* C16H8F6 (C2/c): r2SCAN+rVV10 computed band gap 3.36 eV
* EuAgAs (P63/mmc): DFT (r2SCAN) formation energy -0.91 eV/atom
* ZnGa2GeO6 (P-3m1, trigonal): r2SCAN+D3(BJ) volume 11.0 Å³/atom
* La6CN2 (P-1, triclinic), (100) surface plane, 10.7 Å thick film: DFT (LDA) computed band gap 0.00 eV
* Li3BiO4 (P2/c): DFT (r2SCAN) density 5.97 g/cm³, energy above competing phases -36 meV/atom, cohesive energy 3.95 eV/atom
* vanadium hemicarbide (Pnma, orthorhombic): DFT (r2SCAN) resistivity times mean free path along worst axis 35.2 ×10⁻¹⁶ Ω m²
* Ba3SnRuO7 (I4mm, tetragonal): DFT (r2SCAN) elastic constant (C11) 237 GPa, elastic constant (C12) 67.2 GPa, elastic constant (C13) 82.9 GPa, elastic constant (C33) 214 GPa, elastic constant (C44) 53.7 GPa, elastic constant (C66) 76.0 GPa
* Rb2NaCdCl5 (Cmc21, orthorhombic): r2SCAN+rVV10 energy above hull 52 meV/atom, cohesive energy 3.14 eV/atom, density 3.18 g/cm³
* Ag2CdSnSeS3 (Cm, monoclinic): DFT (r2SCAN) volume 25.4 Å³/atom
* I4/mmm In(101) on Pmmm KAuO2(011): r2SCAN+rVV10 with HSE06 band edges (remark: this method failed a lab check: a barrier's change between two metals on one substrate) electron barrier 0.53 eV, hole barrier 2.37 eV
* 4H-carborundum (P63mc, hexagonal): evGW0@r2SCAN computed smallest direct gap 4.575 eV; vs lab value: SiC (3C, F-43m): smallest direct gap = 5.8 eV (X5v-X1c critical point transition, assigned with band calculation, reflectivity)
* C14H12N2O5 (P-1, triclinic): hybrid DFT (HSE06) computed least direct gap 3.13 eV, computed band gap with spin-orbit coupling 3.12 eV
* C6H15NO8 (P21, monoclinic): r2SCAN+rVV10 and r2SCAN elastic constant (C46) 1.8 GPa
* sodium monouranate (Pbam, orthorhombic), (010) surface plane: DFT (r2SCAN) surface energy 0.46 J/m2
* cobalt titanium trioxide (R-3, rhombohedral): r2SCAN+U elastic constant (C11) 341 GPa, elastic constant (C12) 174 GPa, elastic constant (C13) 118 GPa, elastic constant (C33) 271 GPa, elastic constant (C44) 64.3 GPa, elastic constant (C14) 10.6 GPa
* InGaSeS (P-3m1): r2SCAN+rVV10 rms displacement along one axis at 298 K (In) 0.120 Å, rms displacement along one axis at 298 K (Ga) 0.118 Å, rms displacement along one axis at 298 K (Se) 0.113 Å, rms displacement along one axis at 298 K (S) 0.119 Å